Compound & Space group & System & Functional & Remark & Result \\
\hline
monoclinic Ru$_{2}$CuLiO$_{6}$ & Cm, monoclinic & - & DFT (r2SCAN) & - & formation energy relative to the convex hull 110 meV per atom; E$_{coh}$ 4.65 eV/atom; electronic density of states at the Fermi level N(E$_{F}$) 0.27 per eV per atom; γ$_{band}$ 6.5 mJ/(mol K²); density ρ 4.39 g/cm3 \\
tetragonal BiCa$_{4}$AsO & I4mm, tetragonal & - & DFT (r2SCAN) & - & isochoric molar heat capacity at 50 K 53.9 J/(mol K); isochoric molar heat capacity at 100 K 107.8 J/(mol K); isochoric molar heat capacity at 200 K 149.1 J/(mol K); isochoric molar heat capacity at 298 K 161.7 J/(mol K); isochoric molar heat capacity at 600 K 171.5 J/(mol K); isochoric molar heat capacity at 1000 K 173.6 J/(mol K) \\
monoclinic AuSc$_{2}$Ge & P2$_{1}$/m, monoclinic & - & DFT (r2SCAN) & - & formation energy relative to the convex hull 41 meV per atom; E$_{coh}$ 4.70 eV/atom; electronic density of states at the Fermi level N(E$_{F}$) 0.68 per eV per atom; γ$_{band}$ 6.40 mJ/(mol K²); density ρ 7.48 g/cm3; energy of formation including the spin-orbit interaction -0.888 eV/atom \\
Y6Mg2ON & Fm-3m & - & DFT (r2SCAN) & - & formation energy relative to the convex hull 9 meV per atom; E$_{coh}$ 4.66 eV/atom; electronic density of states at the Fermi level N(E$_{F}$) 0.45 per eV per atom; γ$_{band}$ 10.7 mJ/(mol K²); density ρ 4.43 g/cm3 \\
rhombohedral CeLa$_{3}$Rb$_{4}$Se$_{8}$ & R$\bar{3}$m, rhombohedral & - & r2SCAN+rVV10 & - & isochoric molar heat capacity at 50 K 200 J/(mol K); isochoric molar heat capacity at 100 K 325 J/(mol K); isochoric molar heat capacity at 200 K 378 J/(mol K); isochoric molar heat capacity at 298 K 389 J/(mol K); isochoric molar heat capacity at 600 K 397 J/(mol K); isochoric molar heat capacity at 1000 K 398 J/(mol K) \\
hexagonal ZnCu$_{6}$Rh & P$\bar{6}$m2, hexagonal & - & DFT (r2SCAN) & - & formation energy relative to the convex hull 87 meV per atom; E$_{coh}$ 3.81 eV/atom; electronic density of states at the Fermi level N(E$_{F}$) 0.42 per eV per atom; γ$_{band}$ 7.92 mJ/(mol K²); density ρ 9.47 g/cm3 \\
melt-quenched amorphous 38.9B$_{2}$O$_{3}$-61.1SiO$_{2}$ (mol%) & - & - & r2SCAN+rVV10 & a learned potential made the glass & phonon entropy at room temperature 1.66 k_B per atom; zero-point energy 118 meV per atom \\
monoclinic Ga$_{3}$Ag$_{2}$Mg$_{2}$ & C2/m, monoclinic & - & DFT (r2SCAN) & - & formation energy relative to the convex hull 60 meV per atom; E$_{coh}$ 2.60 eV/atom; electronic density of states at the Fermi level N(E$_{F}$) 0.26 per eV per atom; γ$_{band}$ 4.34 mJ/(mol K²); density ρ 6.10 g/cm3 \\
orthorhombic TbPS & Pnma, orthorhombic & - & DFT (r2SCAN) & - & isochoric molar heat capacity at 50 K 15.9 J/(mol K); isochoric molar heat capacity at 100 K 38.4 J/(mol K); isochoric molar heat capacity at 200 K 60.6 J/(mol K); isochoric molar heat capacity at 298 K 67.5 J/(mol K); isochoric molar heat capacity at 600 K 72.9 J/(mol K); isochoric molar heat capacity at 1000 K 74.1 J/(mol K) \\
orthorhombic OsSrO$_{4}$ & Pbcm, orthorhombic & - & DFT (r2SCAN) & - & formation energy relative to the convex hull 1 meV per atom; E$_{coh}$ 5.45 eV/atom; electronic density of states at the Fermi level N(E$_{F}$) 0.21 per eV per atom; γ$_{band}$ 2.94 mJ/(mol K²); density ρ 7.58 g/cm3; energy of formation including the spin-orbit interaction -1.910 eV/atom \\
cubic PtCo$_{4}$Ti & F$\bar{4}$3m, cubic & - & PBEsol+DMFT & - & Sommerfeld parameter γ 83.64 mJ/(mol K²) \\
orthorhombic Al$_{2}$PdFe$_{2}$B$_{2}$ & Cmmm, orthorhombic & -2.4% isotropic strain within the (001) plane & PBEsol+DMFT & - & Sommerfeld parameter γ 28.609 mJ/(mol K²) \\
tetragonal RuMgAs & P4/nmm, tetragonal & - & PBEsol+DMFT & - & Sommerfeld parameter γ 5.523 mJ/(mol K²) \\
orthorhombic MoLaN$_{3}$ & Pna2$_{1}$, orthorhombic & - & r2SCAN, harmonic, at constant volume & - & lattice specific heat at 298 K in the harmonic approximation (r2SCAN) 95.0 J/(mol K) \\
tetragonal Ga$_{3}$Pt$_{12}$Rh & P4/mmm, tetragonal & - & DFT (r2SCAN) & - & formation energy relative to the convex hull 32 meV per atom; E$_{coh}$ 5.47 eV/atom; electronic density of states at the Fermi level N(E$_{F}$) 0.85 per eV per atom; γ$_{band}$ 32.0 mJ/(mol K²); density ρ 18.4 g/cm3; energy of formation including the spin-orbit interaction -0.312 eV/atom \\
orthorhombic Al$_{2}$Rh & Cmcm, orthorhombic & - & PBEsol+DMFT & - & Sommerfeld parameter γ 2.010 mJ/(mol K²) \\
Cr3(PO4)2 & P21/c & - & r2SCAN+U & - & isochoric molar heat capacity at 50 K 29 J/(mol K); isochoric molar heat capacity at 100 K 87 J/(mol K); isochoric molar heat capacity at 200 K 168 J/(mol K); isochoric molar heat capacity at 298 K 217 J/(mol K); isochoric molar heat capacity at 600 K 283 J/(mol K); isochoric molar heat capacity at 1000 K 308 J/(mol K) \\
tetragonal Sn$_{2}$Ni$_{7}$SiP$_{2}$ & I4/mmm, tetragonal & - & DFT (r2SCAN) & - & formation energy relative to the convex hull 93 meV per atom; E$_{coh}$ 4.56 eV/atom; electronic density of states at the Fermi level N(E$_{F}$) 0.30 per eV per atom; γ$_{band}$ 8.4 mJ/(mol K²); density ρ 7.19 g/cm3; energy of formation including the spin-orbit interaction -0.344 eV/atom \\
cubic Zn$_{2}$V$_{3}$C & P4$_{1}$32, cubic & - & DFT (r2SCAN) & - & formation energy relative to the convex hull 9 meV per atom; E$_{coh}$ 4.43 eV/atom; electronic density of states at the Fermi level N(E$_{F}$) 0.50 per eV per atom; γ$_{band}$ 7.08 mJ/(mol K²); density ρ 6.88 g/cm3 \\
orthorhombic Ni$_{4}$ZrTiHfSi$_{4}$ & Imm2, orthorhombic & - & PBEsol+DMFT & - & Sommerfeld parameter γ 3.54 mJ/(mol K²) \\
cubic AlFeMnW & F$\bar{4}$3m, cubic & -1% isotropic strain within the (001) plane & PBEsol+DMFT & - & Sommerfeld parameter γ 1.544 mJ/(mol K²) \\
tetragonal Al$_{2}$MgSe$_{4}$ & I$\bar{4}$2m, tetragonal & - & r2SCAN+rVV10 & - & vibrational entropy at 50 K 25.9 J/(mol K); vibrational entropy at 100 K 74.2 J/(mol K); vibrational entropy at 200 K 156.8 J/(mol K); vibrational entropy at 298 K 217.0 J/(mol K); vibrational entropy at 600 K 331.8 J/(mol K); vibrational entropy at 1000 K 420.0 J/(mol K) \\
tetragonal iron disilicide (FeSi2) & - & - & PBEsol+DMFT & - & Sommerfeld parameter γ 2.547 mJ/(mol K²) \\
orthorhombic LaO$_{3}$ & Cmcm, orthorhombic & - & DFT (r2SCAN) & - & vibrational entropy at 100 K 26.8 J/(mol K); vibrational entropy at 200 K 65.2 J/(mol K); vibrational entropy at 298 K 95.6 J/(mol K); vibrational entropy at 600 K 156.8 J/(mol K); vibrational entropy at 1000 K 205.6 J/(mol K) \\